First-principles data

O2S6Ti3Zr (Amm2) was studied in PBEsol, where its unit cell volume equals 413.7 Å³ and its number of formula units Z equals 2.
zinc-blende CdS was studied in vdW-DF2, where its unit cell volume equals 224.0 Å³ and its number of atoms in the cell equals 8.
Within MACE-MPA-0 (machine-learned potential), FeInZr2 (P4/mmm) is found to have a unit-cell volume of 77.18 Å³ and a number of formula units Z of 1.
Within r2SCAN+U, CaNiO9P2V (Pnma) is found to have a unit cell volume (56 atoms) of 663.6 Å³.
Within r2SCAN+SOC, Hf4Si3Ge (Pmm2) is found to have a cell volume V of 161.4 Å³ and a number of formula units Z of 1.
TaFeNiAl (F-43m) was studied in PBEsol, where its unit-cell volume (16 atoms) equals 205.8 Å³.
Mg2Pd9Zn (P-3m1) was studied in r2SCAN, where its conventional cell volume equals 179.5 Å³ and its number of formula units Z equals 1.
Within LDA, Al3In2N3P2 (R3m) is found to have a unit cell volume (hexagonal axes, Z = 3) of 466.2 Å³.
Cl2Sr (Pnnm) was studied in PBEsol (remark: doubtful), where its conventional cell volume (6 atoms) equals 195.0 Å³.
Within PBEsol, NOP (P3_2) is found to have a unit cell volume (Z = 3) of 101.5 Å³ and a volume per atom of 11.27 Å³.
CaDy2N6Ta2W (Cmcm) was studied in r2SCAN, where its cell volume V equals 565.0 Å³, its number of atoms in the cell equals 48 and its volume per atom equals 11.77 Å³.
O3SnSr (Imma) was studied in PBEsol, where its volume of the conventional unit cell (Z = 4) equals 265.0 Å³ and its volume per atom equals 13.25 Å³.
C3Nb4 (I4/mmm) was studied in r2SCAN, where its cell volume V equals 177.1 Å³ and its number of formula units Z equals 2.
TaWSi (P-62m) was studied in PBEsol, where its volume of the conventional unit cell (9 atoms) equals 136.2 Å³ and its volume per atom equals 15.13 Å³.
InTi3N3 (P4/mmm) was studied in r2SCAN, where its cell volume equals 914.0 Å³ and its number of formula units Z equals 11.
Within HSE06, Al3CuPr (I4mm) is found to have a cell volume V of 191.3 Å³ and a number of formula units Z of 2.
Within r2SCAN, FeGa2Hf (Pnma) is found to have a volume of the conventional unit cell of 738.2 Å³ and a number of atoms in the cell of 48.
Zr2Rh2Au (P4/mbm) was studied in PET-OMAD-S (machine-learned potential), where its cell volume (Z = 2) equals 174.6 Å³.
SrRhCuSi2 (I-4m2) was studied in r2SCAN, where its unit cell volume (Z = 2) equals 176.0 Å³ and its volume per atom equals 17.60 Å³.
Within PBEsol, FrLuTe2 (P6_3/mmc) is found to have a unit cell volume (8 atoms) of 298.2 Å³ and a volume per atom of 37.28 Å³.
AlInN2 (P-6m2) was studied in r2SCAN, where its volume of the unit cell equals 50.45 Å³ and its number of formula units Z equals 1.
Within r2SCAN+rVV10, AgRhY2 (P4/mmm) is found to have a volume of the unit cell (4 atoms) of 86.32 Å³.
Within HSE06, AsLi2S4Tl (I-42m) is found to have a cell volume V (16 atoms) of 364.9 Å³.
Nb2Pd3Te8 (Pbam) was studied in PBE, where its volume of the conventional unit cell equals 750.7 Å³ and its number of atoms in the cell equals 26.